Simulation summary

compound, space group, functional, remark, result
Ti2AlC MAX phase, P63/mmc, optB88-vdW, -, volume of the unit cell 111.7 Å³; number of atoms in the cell 8; volume per atom 13.96 Å³
Sc2V2NiCu, P4/mmm, PBEsol, -, volume of the unit cell 89.87 Å³; number of formula units Z 1
Hf5ScAu8, Amm2, r2SCAN, -, volume of the unit cell 530.3 Å³; number of formula units Z 2; volume per atom 18.94 Å³
BeH2 (beryllium hydride), I-42d, SevenNet-l3i5 (machine-learned potential), -, volume of the unit cell 102.1 Å³; number of formula units Z 4
NaCdSi, P4/nmm, LDA, -, volume of the unit cell (Z = 2) 129.6 Å³
CaNiBN, P4/nmm, r2SCAN, -, volume of the unit cell (Z = 2) 93.28 Å³
LiSrIn3P4, P-43m, PBEsol, -, volume of the unit cell 232.5 Å³; number of formula units Z 1
NiCuZnAl, Cmm2, SevenNet-0 (machine-learned potential), -, volume of the unit cell (8 atoms) 101.8 Å³; volume per atom 12.72 Å³
Ni2Al2Si, P63/mmc, PBE, -, volume of the unit cell (Z = 2) 142.1 Å³
AuCl3, P21/c, PET-MAD-S 1.6+D3(BJ) (machine-learned potential), -, volume of the unit cell 408.8 Å³; number of formula units Z 4
Rb3AlO3, C2/m, r2SCAN+rVV10, -, volume of the unit cell (28 atoms) 532.6 Å³
WSO6, Cmmm, PBEsol, -, volume of the unit cell (48 atoms) 573.1 Å³; volume per atom 11.94 Å³
PuZr2N4, Cmcm, r2SCAN, -, volume of the unit cell (Z = 4) 362.9 Å³; volume per atom 12.96 Å³
RuFe2Pt, P4/mmm, MACE-MPA-0 (machine-learned potential), not the ground state, volume of the unit cell (Z = 1) 55.19 Å³; volume per atom 13.80 Å³
TiO(SeO4), P21/c, r2SCAN+rVV10, -, volume of the unit cell (28 atoms) 354.8 Å³; volume per atom 12.67 Å³
AlNO4, I-4, MACE-MPA-0 (machine-learned potential), -, volume of the unit cell (Z = 2) 136.1 Å³
Sr2Cu2SiGe3, Amm2, PET-OMAD-S (machine-learned potential), -, volume of the unit cell (16 atoms) 315.1 Å³
In2Ga2SbP3, Cmm2, MACE-MPA-0+D3(BJ) (machine-learned potential), -, volume of the unit cell 400.0 Å³; number of formula units Z 2
Pb2NiMoO6, Fm-3m, r2SCAN+rVV10, -, volume of the unit cell 490.4 Å³; number of formula units Z 4
LuTi2InC, P4/mmm, PBEsol, -, volume of the unit cell (Z = 1) 83.45 Å³; volume per atom 16.69 Å³
Tl2ZrO5, Pnma, r2SCAN, -, volume of the unit cell (Z = 4) 447.7 Å³
HgCd3S2Se2, P3m1, PBE, -, volume of the unit cell 224.2 Å³; number of atoms in the cell 8
LiCr4MoS8, P2/m, r2SCAN, -, volume of the unit cell 242.8 Å³; number of formula units Z 1; volume per atom 17.34 Å³
Hf2ZrS3Te3, P3m1, vdW-DF3-opt2, -, volume of the unit cell (9 atoms) 231.9 Å³; volume per atom 25.77 Å³
Fe4Co3Pd, P4/mmm, EAM (force field), -, volume of the unit cell 94.25 Å³; number of formula units Z 1
CaSnCl6, C2/m, r2SCAN+rVV10, -, volume of the unit cell 430.2 Å³; number of formula units Z 2; volume per atom 26.89 Å³
Sr2Pt7Ga12, P-6, r2SCAN, -, volume of the unit cell 367.5 Å³; number of formula units Z 1
Mg2SnO4 (magnesium orthostannate), Pbam, r2SCAN+D3(BJ), -, volume of the unit cell (Z = 2) 153.5 Å³
NiAu3Bi8, R-3, r2SCAN+rVV10, -, "volume of the unit cell (hexagonal axes, Z = 3) 952.9 Å³"
CaTl2Bi2, P63/mmc, r2SCAN, -, volume of the unit cell (10 atoms) 365.9 Å³
Rb2MnF4 (rubidium tetrafluoromanganate(II)), I4/mmm, PBEsol, -, volume of the unit cell (14 atoms) 247.2 Å³
AgInS2 (silver indium sulfide), R-3m, PBEsol, -, volume of the unit cell (hexagonal axes) 229.9 Å³; number of atoms in the cell 12